Computed values

r2SCAN meta-GGA gives the (100) surface of BiNbO4 [Pnna] a surface formation energy of 0.80 J/m².
r2SCAN+U predicts that the iron protactinium fluoride Fe<sub>2</sub>PaF<sub>11</sub> [No. 72] has a number of electrons in occupied 3d states per Fe atom of 5.5, a DOS-weighted average of E − E<sub>VBM</sub> over occupied Fe 3d states of -5.24 eV, a number of electrons in occupied 6d states per Pa atom of 1.2, a DOS-weighted average of E − E<sub>VBM</sub> over occupied Pa 6d states of -3.37 eV, a number of electrons in occupied 5f states per Pa atom of 1.2 and a DOS-weighted average of E − E<sub>VBM</sub> over occupied Pa 5f states of -2.35 eV.
r2SCAN+rVV10 gives Fm-3m BaF2(111) on Fm-3m Ir(110) (remark: this method missed its lab check) an electronic contribution to the film's out-of-plane dielectric constant of 2.30.
TASK gives the strontium calcium gold phosphide SrCaAuP [No. 216] a calculated minimum vertical band gap of 1.485 eV.
r2SCAN meta-GGA gives Zn4V2O9 [P21] (remark: signs depend on the cell's orientation) an ionic contribution to the Pockels coefficient r<sub>61</sub> of 1.35 pm/V, an ionic contribution to the Pockels coefficient r<sub>63</sub> of -0.59 pm/V, an ionic contribution to the Pockels coefficient r<sub>22</sub> of 0.79 pm/V, an ionic contribution to the Pockels coefficient r<sub>52</sub> of -0.48 pm/V, an ionic contribution to the Pockels coefficient r<sub>12</sub> of 0.64 pm/V and an ionic contribution to the Pockels coefficient r<sub>41</sub> of -0.39 pm/V.
r2SCAN meta-GGA gives La<sub>2</sub>Ni<sub>4</sub>InAl intermetallic [No. 164] an average Bader volume of La of 23.1 Å3, an average Bader volume of Ni of 18.5 Å3, an average Bader volume of In of 21.4 Å3 and an average Bader volume of Al of 13.0 Å3.
When unstrained Fe3Al (Fm-3m) is measured, the saturation moment per atom is 1.3 μB. WC predicts that Fe<sub>3</sub>Al (triiron aluminide) [No. 225] ((001) plane strained biaxially by +2%, remaining dimensions unchanged) has a magnetic moment of 1.59 μB per atom.
r2SCAN+rVV10 predicts that the cesium magnesium bismuth antimonide Cs<sub>2</sub>Mg<sub>2</sub>BiSb [No. 99] has an absolute value of eQV_zz/h at the bismuth nucleus of 47.2 MHz, a highest Bi NQR frequency of 7.86 MHz, a zz component of the Sb electric-field-gradient tensor in its principal axis system of -0.91 ×10²¹ V/m², a η of the EFG at Sb of 0.00, an absolute value of eQV_zz/h at the antimony nucleus of 12.0 MHz and a highest Sb NQR frequency of 3.60 MHz.
r2SCAN meta-GGA gives the silver bismuth indium sulfide Ag<sub>4</sub>Bi<sub>3</sub>InS<sub>8</sub> [No. 166] a number of electrons in occupied 4d states per Ag atom of 9.9, an Ag 4d-band center vs. E<sub>F</sub> (occupied states) of -3.44 eV, a number of electrons in occupied 6s states per Bi atom of 2.0, a Bi 6s-band center vs. E<sub>F</sub> (occupied states) of -10.47 eV, a number of electrons in occupied 6p states per Bi atom of 2.2 and a number of electrons in occupied 5s states per In atom of 1.0.
r2SCAN meta-GGA gives Mg<sub>3</sub>Pd<sub>2</sub>Ga<sub>2</sub> intermetallic [No. 166] a volume of 17.0 Å³/atom.
r2SCAN meta-GGA predicts that BaCuAgSn2 [I-4m2] has a mean imaginary part of the interband dielectric function from 800 to 2500 nm of 11.
a fit to the RPA's screening (on r2SCAN's bands) gives the magnesium beryllium telluride MgBeTe<sub>2</sub> [No. 122] a reciprocal screening length of 1.15 Å⁻¹.
PBE0 gives N on O's site next to Si on Hf's site in HfO2 [Pca21] (remark: some electrons of N_O–Si_Hf(-2) may be the host's own; some electrons of N_O–Si_Hf(-3) may be the host's own) a (−3/−2) thermodynamic transition level above the valence band edge of 5.82 eV.
r2SCAN+U gives the cesium molybdenum oxide CsMo<sub>3</sub>O<sub>9</sub> [No. 12] a number of electrons in occupied 5p states per Cs atom of 6.0, a DOS-weighted average of E − E<sub>VBM</sub> over occupied Cs 5p states of -7.35 eV, a number of electrons in occupied 4d states per Mo atom of 3.4, a DOS-weighted average of E − E<sub>VBM</sub> over occupied Mo 4d states of -5.42 eV, a number of electrons in occupied 2p states per O atom of 4.7 and a DOS-weighted average of E − E<sub>VBM</sub> over occupied O 2p states of -4.06 eV.
r2SCAN meta-GGA gives Ni<sub>0.5</sub>B<sub>0.38</sub>Ta<sub>0.12</sub> amorphous alloy (remark: a learned potential made the glass) a harmonic lattice specific heat C<sub>V</sub> at 100 K of 0.175 J/g·K, a harmonic lattice specific heat C<sub>V</sub> at 150 K of 0.249 J/g·K, a harmonic lattice specific heat C<sub>V</sub> at 200 K of 0.301 J/g·K, a harmonic lattice specific heat C<sub>V</sub> at 250 K of 0.338 J/g·K, a harmonic lattice specific heat C<sub>V</sub> at room temperature of 0.364 J/g·K and a harmonic lattice specific heat C<sub>V</sub> at 400 K of 0.396 J/g·K.
HSE06 hybrid DFT gives the lithium calcium manganese chloride LiCaMnCl<sub>5</sub> [No. 15] a max abs(m) in Mn atomic spheres of 4.35 μB.